Within WC, Sr2Bi3 [Immm] is found to have a density of states within about 0.2 eV of the Fermi level of 0.478 states/eV per atom.